Simulation summary

r²SCAN+rVV10 predicts that BBr5Ho4 [C2/m] (remark: 4f moments left out) has a M_tot per f.u. of 0.00 Bohr magnetons.

SCAN predicts that HfO8Ti2V [Cmm2] (remark: another spin order may be lower) has a net magnetic moment of 1.00 μB per formula unit.

r2SCAN gives S3Sr [Pc] a net magnetic moment of 0.00 μB/formula unit.

r²SCAN+rVV10 predicts that CoO6Pt3 [Cmmm] (remark: not the ground state) has a net magnetic moment of 3.0 μB/formula unit.

r2SCAN gives CuHf4In2 [Cmmm] a total spin moment of 0.00 μB/formula unit.

r2SCAN predicts that In2O6SnZn [R3] has a net magnetic moment of 0.00 μB per formula unit.

r²SCAN+D4 predicts that SbCH3Cl2 [P21/m] has a total spin moment per formula unit of 0.00 μB.

HSEsol gives BaMg2BeSe4 [Ama2] a magnetic moment per formula unit of 0.00 μB.

r2SCAN predicts that CdHfO4Rb2 [P2/m] has a total magnetic moment of 0.00 μB/formula unit.

PBE predicts that CaCu3Ru4O12 [Im-3] has a total magnetic moment of 3.69 μB per formula unit.

HSE06 predicts that GeMn2Ni [P4/mmm] (remark: other calculations of this phase find no net moment) has a magnetic moment of 9.13 μB/formula unit.

r2SCAN predicts that O6Sr2TeZn [P2_1/c] has a net moment of 0.00 μB/formula unit.

r2SCAN predicts that Hf2CBi [P63/mmc] has a total spin moment of 0.00 μB/formula unit.

r2SCAN predicts that Cr5O14Sr5 [P-3m1] has a total spin moment of 0.00 μB per formula unit.

r2SCAN predicts that BaY2NiO5 [Immm] has a magnetic moment of 0.00 μB/formula unit.

r²SCAN+U gives InNiO3 [Pnma] a net moment per formula unit of 1.0 μB.

r²SCAN+U gives Gd2O5V [P2_1/c] (remark: the magnetic order is undecided) a magnetic moment of 6.0 μB per formula unit.

r2SCAN gives C4Li3Nb2Sc3 [P-3m1] a magnetic moment per formula unit of 0.89 μB.

r²SCAN+U gives Mn5O22P6 [P2_1/c] a net magnetic moment of 21.00 μB per formula unit.

HSE06 gives GaO [Imm2] a net moment of 0.00 μB/formula unit.

r²SCAN+U+rVV10 gives Ag3Br6Fe [P2_1] a total spin moment per formula unit of 0.00 μB.

r2SCAN gives Ca3N3Re [P6_3/m] a total magnetic moment per formula unit of 2.00 μB.

r2SCAN gives CaF2-type Ga2Pt a total magnetic moment of 0.00 μB per formula unit.

HSE06 gives Ac2O2Pt [I4/mmm] a magnetic moment per formula unit of 0.00 μB.